{"compound": "CH4N2O", "space_group": "P21212", "system": "at 2 GPa", "method": "PBEsol+D3(BJ)", "mh* (harmonic average over directions) [m₀]": 3.155}